Computed values

r²SCAN gives NbV2C3 (space group P-3m1) a unit cell volume (6 atoms) of 58.30 Å³.